DFT results

AgGa(SeO$_4$)$_2$ (space group C2/m)
functional: DFT-r2SCAN
B/G ratio: 1.84
longitudinal wave velocity: 4.24 km/s
S-wave velocity V$_S$: 2.38 km/s
average speed of sound: 2.65 km/s
Debye characteristic temperature: 333 K
κ$_{min}$: 0.89 W m-1 K-1

wurtzite beryllium sulphide, at 4.5 GPa
functional: HSEsol
volume per atom: 13.5 Å3/atom

cerium rhodium oxide (CeRh$_2$O$_5$) (space group Pnma)
functional: r2SCAN shifted to the HSE06 gap
refractive index n (λ → ∞): 3.02
high-frequency dielectric constant: 9.11
refractive index at a wavelength of 589 nm: 4.17
double refraction at long wavelengths: 0.083
birefringence at a wavelength of 589 nm: 0.512
E$_{onset}$ (direct absorption, α = 1/μm): 2.00 eV

scandium nickel carbide (Sc$_4$Ni$_{13}$C$_4$) (space group Cmmm)
functional: DFT-r2SCAN
energy width ΔE of the hyperbolic window: 0.00 eV
average imaginary part of the interband relative permittivity (800–2500 nm): 39